Simulation summary

Task: estimate the r²SCAN result for TlCr3V2S8 [Cm].
Answer: calculated energy band gap 0.59 eV